Computed values

formula & space group & method & average electron effective mass [m_e] \\
\hline
trigonal CdGeTeO$_{6}$ & P312 & DFT-r2SCAN & 0.28 \\